First-principles data

With r2SCAN meta-GGA, we obtain for In2SrAs2O7 [No. 155] a field gradient Vzz (Sr) of -3.36 ×10²¹ V/m², a field gradient's asymmetry (Sr) of 0.00, a quadrupole coupling size (Sr) of 24.8 MHz, a highest NQR line (Sr) of 4.13 MHz, a field gradient Vzz (In) of -8.54 ×10²¹ V/m² and a field gradient's asymmetry (In) of 0.00.
With r2SCAN meta-GGA, we obtain for CeCr2B6 [Immm] a field gradient Vzz (Cr) of 5.45 ×10²¹ V/m², a field gradient's asymmetry (Cr) of 0.49, a quadrupole coupling size (Cr) of 19.8 MHz and a highest NQR line (Cr) of 10.3 MHz.
With r2SCAN+rVV10, we obtain for C17H20Br2O [P21] a field gradient Vzz (O) of -17.0 ×10²¹ V/m², a field gradient's asymmetry (O) of 0.34, a quadrupole coupling size (O) of 10.5 MHz and a highest NQR line (O) of 3.09 MHz.
With r2SCAN meta-GGA, we obtain for GaZn2O2N [No. 36] a field gradient Vzz (N) of 0.94 ×10²¹ V/m², a field gradient's asymmetry (N) of 1, a quadrupole coupling size (N) of 0.466 MHz and a highest NQR line (N) of 0.466 MHz.
With r2SCAN meta-GGA, we obtain for Th2OsInPb [P21/m] a field gradient Vzz (In) of -14.8 ×10²¹ V/m², a field gradient's asymmetry (In) of 0.01, a quadrupole coupling size (In) of 275 MHz, a highest NQR line (In) of 45.9 MHz, a field gradient Vzz (Pb) of -47.1 ×10²¹ V/m² and a field gradient's asymmetry (Pb) of 0.88.
Calculations on KSrMnCl6 [C2/c] with r2SCAN+U+rVV10 yield a field gradient Vzz (K) of -1.39 ×10²¹ V/m², a field gradient's asymmetry (K) of 0.14, a quadrupole coupling size (K) of 2.02 MHz, a highest NQR line (K) of 1.02 MHz, a field gradient Vzz (Sr) of 5.19 ×10²¹ V/m² and a field gradient's asymmetry (Sr) of 0.05.
With r2SCAN+rVV10, we obtain for BiK3Cl6 [No. 14] a field gradient Vzz (Bi) of 3.06 ×10²¹ V/m², a field gradient's asymmetry (Bi) of 0.90, a quadrupole coupling size (Bi) of 31.2 MHz and a highest NQR line (Bi) of 4.84 MHz.
With r2SCAN meta-GGA, we obtain for IrNi3Hf2Si4 [No. 115] a field gradient Vzz (Hf) of 11.0 ×10²¹ V/m², a quadrupole coupling size (Hf) of 893 MHz and a highest NQR line (Hf) of 191 MHz.
With r2SCAN+rVV10, we obtain for IrK2Br6 [No. 225] a field gradient Vzz (K) of 0.00 ×10²¹ V/m², a field gradient Vzz (Ir) of 0.00 ×10²¹ V/m², a field gradient Vzz (Br) of 41.6 ×10²¹ V/m², a field gradient's asymmetry (Br) of 0.00, a quadrupole coupling size (Br) of 310 MHz and a highest NQR line (Br) of 155 MHz.
Calculations on In2Cu4MnSc [No. 123] with r2SCAN meta-GGA yield a field gradient Vzz (Sc) of -0.80 ×10²¹ V/m², a field gradient's asymmetry (Sc) of 0.00, a quadrupole coupling size (Sc) of 4.24 MHz, a highest NQR line (Sc) of 0.908 MHz, a field gradient Vzz (Mn) of 0.85 ×10²¹ V/m² and a field gradient's asymmetry (Mn) of 0.00.
Calculations on Ir6WV [No. 187] with r2SCAN meta-GGA yield a field gradient Vzz (V) of -1.61 ×10²¹ V/m², a field gradient's asymmetry (V) of 0.00, a quadrupole coupling size (V) of 2.02 MHz, a highest NQR line (V) of 0.433 MHz, a field gradient Vzz (W) of -6.98 ×10²¹ V/m² and a field gradient's asymmetry (W) of 0.00.
Calculations on GaCu4Sc [No. 216] with r2SCAN meta-GGA yield a field gradient Vzz (Sc) of 0.00 ×10²¹ V/m², a field gradient Vzz (Cu) of -6.57 ×10²¹ V/m², a field gradient's asymmetry (Cu) of 0.00, a quadrupole coupling size (Cu) of 34.9 MHz, a highest NQR line (Cu) of 17.5 MHz and a field gradient Vzz (Ga) of 0.00 ×10²¹ V/m².
With r2SCAN meta-GGA, we obtain for Pd2BaP4 [No. 139] a field gradient Vzz (Ba) of -6.93 ×10²¹ V/m², a field gradient's asymmetry (Ba) of 0.00, a quadrupole coupling size (Ba) of 39.6 MHz, a highest NQR line (Ba) of 19.8 MHz, a field gradient Vzz (P) of 6.36 ×10²¹ V/m² and a field gradient's asymmetry (P) of 0.60.
With r2SCAN meta-GGA, we obtain for BiZn4Au3Sr2 [No. 115] a field gradient Vzz (Sr) of -1.50 ×10²¹ V/m², a field gradient's asymmetry (Sr) of 0.50, a quadrupole coupling size (Sr) of 11.1 MHz, a highest NQR line (Sr) of 1.81 MHz, a field gradient Vzz (Bi) of -55.0 ×10²¹ V/m² and a field gradient's asymmetry (Bi) of 0.00.
With r2SCAN meta-GGA, we obtain for Ag3RbSeS [No. 12] a field gradient Vzz (S) of 2.33 ×10²¹ V/m², a field gradient's asymmetry (S) of 0.58, a quadrupole coupling size (S) of 3.91 MHz and a highest NQR line (S) of 2.06 MHz.
With r2SCAN meta-GGA, we obtain for InPt4Sc2Si [No. 38] a field gradient Vzz (In) of 11.3 ×10²¹ V/m², a field gradient's asymmetry (In) of 0.60, a quadrupole coupling size (In) of 211 MHz, a highest NQR line (In) of 34.2 MHz, a field gradient Vzz (Si) of -1.88 ×10²¹ V/m² and a field gradient's asymmetry (Si) of 0.93.
With r2SCAN meta-GGA, we obtain for PuB2H8 [No. 166] a field gradient Vzz (B) of -0.19 ×10²¹ V/m², a field gradient's asymmetry (B) of 0.00, a quadrupole coupling size (B) of 0.191 MHz and a highest NQR line (B) of 0.096 MHz.
With r2SCAN+rVV10, we obtain for ZnPt3O8 [R-3m] a field gradient Vzz (Zn) of 3.72 ×10²¹ V/m², a field gradient's asymmetry (Zn) of 0.00, a quadrupole coupling size (Zn) of 11.0 MHz and a highest NQR line (Zn) of 3.29 MHz.
With r2SCAN+rVV10, we obtain for C2H5CuINS [No. 159] a field gradient Vzz (N) of -5.00 ×10²¹ V/m², a field gradient's asymmetry (N) of 0.34, a quadrupole coupling size (N) of 2.47 MHz, a highest NQR line (N) of 2.06 MHz, a field gradient Vzz (Cu) of -3.39 ×10²¹ V/m² and a field gradient's asymmetry (Cu) of 0.20.
With r2SCAN meta-GGA, we obtain for Au4HfMg [No. 12] a field gradient Vzz (Mg) of 0.38 ×10²¹ V/m², a field gradient's asymmetry (Mg) of 0.90, a quadrupole coupling size (Mg) of 1.85 MHz, a highest NQR line (Mg) of 0.496 MHz and a field gradient Vzz (Hf) of 6.76 ×10²¹ V/m².
Calculations on InSrRb2Sb2 [No. 72] with r2SCAN+rVV10 yield a field gradient Vzz (Rb) of -2.47 ×10²¹ V/m², a field gradient's asymmetry (Rb) of 0.92, a quadrupole coupling size (Rb) of 7.96 MHz, a highest NQR line (Rb) of 4.51 MHz, a field gradient Vzz (Sr) of 2.69 ×10²¹ V/m² and a field gradient's asymmetry (Sr) of 0.06.
With r2SCAN meta-GGA, we obtain for Ca2CuZn3Al4 [P-4m2] a field gradient Vzz (Ca) of 0.89 ×10²¹ V/m², a field gradient's asymmetry (Ca) of 0.38, a quadrupole coupling size (Ca) of 0.882 MHz, a highest NQR line (Ca) of 0.186 MHz, a field gradient Vzz (Cu) of -0.77 ×10²¹ V/m² and a field gradient's asymmetry (Cu) of 0.00.
With r2SCAN+rVV10, we obtain for AlCrTe4 [P2/m] a field gradient Vzz (Al) of 0.36 ×10²¹ V/m², a field gradient's asymmetry (Al) of 0.67, a quadrupole coupling size (Al) of 1.28 MHz, a highest NQR line (Al) of 0.357 MHz, a field gradient Vzz (Cr) of -0.90 ×10²¹ V/m² and a field gradient's asymmetry (Cr) of 0.80.
Calculations on Sr2Pt3InSn4 [P-4m2] with r2SCAN meta-GGA yield a field gradient Vzz (Sr) of 2.69 ×10²¹ V/m², a field gradient's asymmetry (Sr) of 0.51, a quadrupole coupling size (Sr) of 19.9 MHz, a highest NQR line (Sr) of 3.24 MHz, a field gradient Vzz (In) of -9.35 ×10²¹ V/m² and a field gradient's asymmetry (In) of 0.00.
With r2SCAN meta-GGA, we obtain for Ir2SmB2 [No. 70] a field gradient Vzz (B) of 1.29 ×10²¹ V/m², a field gradient's asymmetry (B) of 0.98, a quadrupole coupling size (B) of 1.26 MHz and a highest NQR line (B) of 0.726 MHz.
With r2SCAN+rVV10, we obtain for Sn2CaSrAs2 [No. 99] a field gradient Vzz (Sr) of 8.77 ×10²¹ V/m², a field gradient's asymmetry (Sr) of 0.00, a quadrupole coupling size (Sr) of 64.7 MHz, a highest NQR line (Sr) of 10.8 MHz, a field gradient Vzz (Ca) of 3.11 ×10²¹ V/m² and a field gradient's asymmetry (Ca) of 0.00.
Calculations on TlZnMoF6 [Imma] with r2SCAN+U yield a field gradient Vzz (Mo) of -3.78 ×10²¹ V/m², a field gradient's asymmetry (Mo) of 0.61, a quadrupole coupling size (Mo) of 2.01 MHz and a highest NQR line (Mo) of 0.567 MHz.
Calculations on WRb2ClF6 [No. 1] with r2SCAN+U yield a field gradient Vzz (W) of -26.2 ×10²¹ V/m², a field gradient's asymmetry (W) of 0.54, a field gradient Vzz (Cl) of -1.02 ×10²¹ V/m², a field gradient's asymmetry (Cl) of 0.66, a quadrupole coupling size (Cl) of 2.01 MHz and a highest NQR line (Cl) of 1.08 MHz.
With r2SCAN+rVV10, we obtain for Bi2Sn3AuSr3 [No. 189] a field gradient Vzz (Sr) of 0.80 ×10²¹ V/m², a field gradient's asymmetry (Sr) of 0.40, a quadrupole coupling size (Sr) of 5.87 MHz, a highest NQR line (Sr) of 0.966 MHz, a field gradient Vzz (Sn) of 10.4 ×10²¹ V/m² and a field gradient's asymmetry (Sn) of 0.58.
With r2SCAN meta-GGA, we obtain for Ag2SeO4 [No. 70] a field gradient Vzz (Ag) of -7.03 ×10²¹ V/m², a field gradient's asymmetry (Ag) of 0.22, a field gradient Vzz (Se) of -0.196 ×10²¹ V/m², a field gradient's asymmetry (Se) of 0.54, a field gradient Vzz (O) of 17.0 ×10²¹ V/m² and a field gradient's asymmetry (O) of 0.20.
With r2SCAN+U, we obtain for V2MnSbO8 [No. 65] a field gradient Vzz (Mn) of 4.83 ×10²¹ V/m², a field gradient's asymmetry (Mn) of 0.07, a quadrupole coupling size (Mn) of 38.6 MHz, a highest NQR line (Mn) of 11.6 MHz, a field gradient Vzz (V) of 4.82 ×10²¹ V/m² and a field gradient's asymmetry (V) of 0.83.
With r2SCAN meta-GGA, we obtain for Ni6BAs2 [No. 189] a field gradient Vzz (B) of -0.34 ×10²¹ V/m², a field gradient's asymmetry (B) of 0.00, a quadrupole coupling size (B) of 0.331 MHz, a highest NQR line (B) of 0.166 MHz, a field gradient Vzz (As) of 6.03 ×10²¹ V/m² and a field gradient's asymmetry (As) of 0.00.